First-principles data

r2SCAN gives CuCl (P3_121) a cell volume V (Z = 3) of 127.3 Å³.

MACE-MPA-0+D3(BJ) (machine-learned potential) gives GaNbO4 (C2/m) a cell volume V of 307.6 Å³, a number of formula units Z of 4 and a volume per atom of 12.82 Å³.

r2SCAN gives ZrAs2 (Pnma) a cell volume V of 230.5 Å³ and a number of formula units Z of 4.

SevenNet-0 (machine-learned potential) gives Zr3CrN4 (R-3m) a cell volume V (hexagonal axes, Z = 3) of 271.7 Å³.